Q: What does r2SCAN give for VMoCoAgZnSi in P1?
A: The unit-cell volume (78 atoms) is 1041 Å³.

Task: estimate the r2SCAN result for Zr2CS in R3m.
Answer: unit cell volume (hexagonal axes, 12 atoms) 185.9 Å³